Ca3Co4As4 (space group I-43m, no. 217) / r²SCAN / field gradient Vzz (Ca): -5.81 ×10²¹ V/m² / field gradient's asymmetry (Ca): 0.00 / quadrupole coupling size (Ca): 5.73 MHz / highest NQR line (Ca): 1.23 MHz / field gradient Vzz (Co): 0.52 ×10²¹ V/m² / field gradient's asymmetry (Co): 0.00
Rb2SrU2S7 (space group I4/mmm, no. 139) / r2SCAN+rVV10 / field gradient Vzz (Rb): -0.35 ×10²¹ V/m² / field gradient's asymmetry (Rb): 0.03 / quadrupole coupling size (Rb): 1.14 MHz / highest NQR line (Rb): 0.570 MHz / field gradient Vzz (Sr): -0.26 ×10²¹ V/m² / field gradient's asymmetry (Sr): 0.02
RbK(OH)Br (space group P21/m) / r2SCAN+rVV10 / field gradient Vzz (H): 4.56 ×10²¹ V/m² / field gradient's asymmetry (H): 0.00 / quadrupole coupling size (H): 0.315 MHz / highest NQR line (H): 0.237 MHz / field gradient Vzz (Br): -1.99 ×10²¹ V/m² / field gradient's asymmetry (Br): 0.26
HfFe2Si2 (space group I4/mmm, no. 139) / r²SCAN / field gradient Vzz (Si): 0.56 ×10²¹ V/m² / field gradient's asymmetry (Si): 0.00
Pd6GaGe (space group P4/mmm) / r²SCAN / field gradient Vzz (Ga): 0.13 ×10²¹ V/m² / field gradient's asymmetry (Ga): 0.00 / quadrupole coupling size (Ga): 0.532 MHz / highest NQR line (Ga): 0.266 MHz / field gradient Vzz (Ge): 0.12 ×10²¹ V/m² / field gradient's asymmetry (Ge): 0.00
Rh2ZrSb (space group P63/mmc, no. 194) / r²SCAN / field gradient Vzz (Sb): 15.6 ×10²¹ V/m² / field gradient's asymmetry (Sb): 0.00 / quadrupole coupling size (Sb): 205 MHz / highest NQR line (Sb): 61.5 MHz
Na4BiInO6 (space group C2, no. 5) / r²SCAN / field gradient Vzz (Bi): 5.12 ×10²¹ V/m² / field gradient's asymmetry (Bi): 0.85 / quadrupole coupling size (Bi): 52.2 MHz / highest NQR line (Bi): 8.17 MHz / field gradient Vzz (In): 4.09 ×10²¹ V/m² / field gradient's asymmetry (In): 0.01
C11H17Br2InN4OS (space group P-1, no. 2) / r2SCAN+rVV10 / field gradient Vzz (In): 13.8 ×10²¹ V/m² / field gradient's asymmetry (In): 0.19 / quadrupole coupling size (In): 257 MHz / highest NQR line (In): 42.7 MHz / field gradient Vzz (O): -17.5 ×10²¹ V/m² / field gradient's asymmetry (O): 0.76
RbBiIn2I6 (space group R3, no. 146) / r2SCAN+rVV10 / field gradient Vzz (Rb): 0.22 ×10²¹ V/m² / field gradient's asymmetry (Rb): 0.00 / quadrupole coupling size (Rb): 0.725 MHz / highest NQR line (Rb): 0.363 MHz / field gradient Vzz (Bi): -0.74 ×10²¹ V/m² / field gradient's asymmetry (Bi): 0.00
TiNbRu (space group Cmcm, no. 63) / r²SCAN / field gradient Vzz (Ti): -0.65 ×10²¹ V/m² / field gradient's asymmetry (Ti): 0.50 / quadrupole coupling size (Ti): 3.89 MHz / highest NQR line (Ti): 0.812 MHz / field gradient Vzz (Nb): 4.77 ×10²¹ V/m² / field gradient's asymmetry (Nb): 0.20
C2H10N2OS3W (space group P21/c, no. 14) / r2SCAN+rVV10 / field gradient Vzz (W): -6.14 ×10²¹ V/m² / field gradient's asymmetry (W): 0.73 / field gradient Vzz (O): -1.07 ×10²¹ V/m² / field gradient's asymmetry (O): 0.74 / quadrupole coupling size (O): 0.662 MHz / highest NQR line (O): 0.183 MHz
CsNa2VO4 (space group I-42m, no. 121) / r²SCAN / field gradient Vzz (O): 1.49 ×10²¹ V/m² / field gradient's asymmetry (O): 0.84 / quadrupole coupling size (O): 0.923 MHz / highest NQR line (O): 0.251 MHz